First-principles data

crystal & space group & system & functional & result \\
\hline
ScNiSn & - & (100) thin film, approximately 10 Å thick & DFT-PBEsol & a 4.318 Å; cell parameter along the b axis 7.411 Å; mean distance to the closest neighbouring atom 2.569 Å; distance between the outermost atomic planes 9.850 Å \\
BeZn$_{3}$S$_{2}$Se$_{2}$ & Cmm2, No. 35 & - & DFT-r2SCAN & a 7.615 Å; cell parameter along the b axis 7.659 Å; c-axis lattice parameter 5.398 Å; ρ$_{calc}$ 4.506 g/cm^3; mean distance to the closest neighbouring atom 2.254 Å; minimum distance from Be to its nearest neighbors 2.157 Å \\
TiTa2N & P4/nmm & - & DFT-r2SCAN & average DOS within approximately ±0.2 eV of the Fermi level 0.553 states/eV per atom \\
La4InSi3 & Pmm2 & - & DFT-r2SCAN & per-atom electron population of the occupied In(5p) states 2.1; In 5p-band center vs. E$_{F}$ (occupied states) -1.88 eV; per-atom electron population of the occupied Si(3p) states 2.8; Si 3p-band center vs. E$_{F}$ (occupied states) -2.40 eV \\
Hf$_{2}$Mo$_{2}$C$_{3}$ & C2/m, No. 12 & - & DFT-r2SCAN & shear modulus 129 GPa; Young's modulus E 325 GPa; ν 0.26; ρ$_{calc}$ 10.9 g/cm^3; modulus of hydrostatic compression 215 GPa; universal anisotropy factor A$_{U}$ 0.95 \\
Rb$_{2}$MgHf$_{2}$Se$_{6}$ & C2/m, No. 12 & - & r2SCAN+rVV10 & splitting of the top two valence bands 0.00 eV \\
BiSc3S6 & P21/m & - & DFT-r2SCAN & mean polar LO phonon energy 30 meV \\
Ba2ZrIrO6 & Fm-3m & - & DFT-r2SCAN & mean-field ordering temperature 342 K; paramagnetic Curie–Weiss temperature 342 K; spin-wave bandwidth 247 meV \\
LaCu$_{3}$S$_{3}$ & P$\bar{3}$1m, No. 162 & evaluated at temperature T = 300 K & DFT-r2SCAN & frequency at which the normalised accumulated lattice thermal conductivity for 100 nm crystallites reaches 50% 48 1/cm; frequency at which the normalised accumulated lattice thermal conductivity for 100 nm crystallites reaches 90% 84 1/cm \\
Tb3AcS6 & P21/m & - & r2SCAN+rVV10 & m$_{e}$* 0.64 m_e \\
Mg$_{4}$Zn$_{4}$S$_{5}$Se$_{3}$ & P3m1, No. 156 & - & DFT-r2SCAN & lowest optical phonon frequency at Γ (imaginary shown as negative) 26.07 1/cm; direction-averaged lattice contribution to the thermal conductivity at room temperature 9.152 W/(m K); lattice thermal conductivity perpendicular to the c axis at room temperature 10.92 W/(m K); phonon thermal conductivity along the c-axis at room temperature 5.620 W/(m K); orientation-averaged phonon thermal conductivity at room temperature for isotopically pure material 9.558 W/(m K) \\
CuAl3As2Se2 & P-4m2 & - & DFT-HSE06 & calculated smallest valence-to-conduction band separation at the same k-point 2.03 eV; calculated band gap with SOC 1.97 eV \\
TlSr$_{2}$AtO$_{6}$ & R3, No. 146 & - & DFT-r2SCAN & average Bader volume of Tl 15.8 Å³; average Bader volume of Sr 17.4 Å³; average Bader volume of At 14.4 Å³; average Bader volume of O 15.0 Å³ \\
Sc$_{2}$BiO$_{2}$ & I4/mmm, No. 139 & As$_{\mathrm{Bi}}$ center, 1-in-5 replacement & DFT-r2SCAN & average DOS within approximately ±0.4 eV of the Fermi level 0.130 states/eV per atom \\
RuRh$_{4}$Pt$_{5}$ & P4/mmm, No. 123 & - & DFT-r2SCAN & CIELAB lightness L* 90; CIELAB a* (+ red, − green) 1; CIE 1976 b* coordinate 2; CIE 1976 a,b chroma 2 \\
AlSnSbO$_{6}$ & P$\bar{3}$1c, No. 163 & - & DFT-HSE06 & calculated energy band gap 3.57 eV \\